Computed values

## calcium vanadium oxide (CaV2O4) in C2221, No. 20
r2SCAN+U results
max. phonon frequency: 656 cm⁻¹
highest LO phonon frequency at Γ: 652 cm⁻¹
DOS-weighted average phonon frequency ωav: 367 cm⁻¹
ΘD from the first moment of the phonon DOS: 705 K
widest phononic band gap: 0 cm⁻¹
phonon zero-point energy EZP: 68.3 meV/atom

## Ba3Si2P4 in C2/c, No. 15
r2SCAN+rVV10 results
max. phonon frequency: 475 cm⁻¹
highest LO phonon frequency at Γ: 475 cm⁻¹
DOS-weighted average phonon frequency ωav: 204 cm⁻¹
ΘD from the first moment of the phonon DOS: 392 K
widest phononic band gap: 59 cm⁻¹
phonon zero-point energy EZP: 38.0 meV/atom

## copper aluminum selenide (CuAl5Se8) in C2, No. 5
r2SCAN meta-GGA results
max. phonon frequency: 426 cm⁻¹
highest LO phonon frequency at Γ: 426 cm⁻¹
DOS-weighted average phonon frequency ωav: 204 cm⁻¹
ΘD from the first moment of the phonon DOS: 391 K
widest phononic band gap: 65 cm⁻¹
phonon zero-point energy EZP: 37.9 meV/atom

## Sr2VO3(PO4) in Cm, No. 8
r2SCAN meta-GGA results
max. phonon frequency: 1131 cm⁻¹
highest LO phonon frequency at Γ: 1131 cm⁻¹
DOS-weighted average phonon frequency ωav: 409 cm⁻¹
ΘD from the first moment of the phonon DOS: 784 K
widest phononic band gap: 207 cm⁻¹
phonon zero-point energy EZP: 76.0 meV/atom